DFT results

Task: estimate the HSE06 hybrid DFT result for tetragonal RbNa₂SbO₄ [I-42m, tetragonal].
Answer: calculated bandgap energy 4.5 eV

Task: estimate the MACE-MPA-0 (machine-learned potential) result for ZrCuIn2 [P4/mmm].
Answer: B0 91 GPa

Q: What does DFT (PBEsol) give for trigonal SrCa₂Se₃ [P-3m1, trigonal]?
A: The n_avg (long-wavelength limit, mean over directions) is 2.390 and the birefringence (ne − no) is 0.004.

Q: What does r2SCAN meta-GGA give for ZnZrO3 [R-3c] (remark: has imaginary modes)?
A: The maximum imaginary frequency in the phonon spectrum (given as negative) is -44 cm-1 and the highest phonon frequency ω_max is 730 cm-1.

Q: What does r2SCAN meta-GGA give for monoclinic TiNb₆Mn₂ [C2/m, monoclinic]?
A: The net magnetic moment μ is 0.0 Bohr magnetons per atom.

Q: What does r2SCAN+U give for triclinic Eu₂AmMoO₆ [P-1, triclinic]?
A: The saturation magnetisation μ_0M_s is 1.72 T and the spin polarization ratio at the Fermi level is 100 %.

Task: estimate the r2SCAN meta-GGA result for orthorhombic La₃Ir [Pnma, orthorhombic].
Answer: vibrational free energy at 50 K 12 meV per atom, vibrational free energy at 100 K 1 meV per atom, vibrational free energy at 200 K -36 meV per atom, vibrational free energy at 298 K -85 meV per atom, vibrational free energy at 600 K -279 meV per atom and vibrational free energy at 1000 K -598 meV per atom

Q: What does r2SCAN with HSE06 band edges give for Al on Si's site in CaTiSiO5 [C2/c]?
A: The unpaired-spin count for q = +2 is 1, the unpaired-spin count for q = +1 is 0.00, the unpaired-spin count for q = 0 is 1 and the unpaired-spin count for q = -1 is 0.00.

Task: estimate the r2SCAN meta-GGA result for tetragonal La₅Pt₂In [I4/mcm, tetragonal].
Answer: net magnetic moment μ 0.1 Bohr magnetons per atom

Task: estimate the r2SCAN meta-GGA result for hexagonal Sc₃PdCu₂In₃ [P-62m, hexagonal].
Answer: absolute value of the nuclear quadrupole coupling constant of palladium 101 MHz, highest NQR transition frequency for Pd 30.3 MHz, electric field gradient (EFG) Vzz at copper nuclei 3.44 ×10²¹ V/m², ηQ(Cu) 0.00, absolute value of the nuclear quadrupole coupling constant of copper 18.3 MHz and highest NQR transition frequency for Cu 9.14 MHz

Q: What does HSE06 with spin–orbit coupling give for hole carriers in tetragonal MgP₂ [P4₃2₁2, tetragonal]?
A: The maximum S²σ/τ at room temperature is 16 ×10¹⁰ W/(m K² s), the maximum S²σ/τ at 600 K is 26 ×10¹⁰ W/(m K² s) and the maximum S²σ/τ at 900 K is 31 ×10¹⁰ W/(m K² s).

Task: estimate the r2SCAN meta-GGA result for cubic CdAl₂Se₄ [Fd-3m, cubic].
Answer: mean Bader charge on cadmium atoms 0.81 e, mean Bader charge on aluminum atoms 2.23 e and mean Bader charge on selenium atoms -1.32 e

Q: What does r2SCAN meta-GGA give for Ba2PdZn3 [Fmmm]?
A: The ⟨V_Bader⟩(Ba) is 29.0 Å^3, the ⟨V_Bader⟩(Pd) is 30.3 Å^3 and the ⟨V_Bader⟩(Zn) is 25.3 Å^3.

Task: estimate the HSE06 with spin–orbit coupling result for hexagonal BaAu₂ [P6/mmm, hexagonal].
Answer: intrinsic conductivity normalised by the relaxation time τ at room temperature 380 ×10¹⁸ per Ω m s, intrinsic conductivity normalised by the relaxation time τ at 600 K 380 ×10¹⁸ per Ω m s and intrinsic conductivity normalised by the relaxation time τ at 900 K 380 ×10¹⁸ per Ω m s

Q: What does PET-OMAD-S (machine-learned potential) give for Ag2CuSbTe4 [I-42m] (remark: without LO-TO splitting)?
A: The highest optical phonon frequency at Γ is 177 cm-1.

Q: What does PET-OMat-S+D3(BJ) (machine-learned potential) give for SbAs3S2Se4 [Cm]?
A: The B0 is 33 GPa.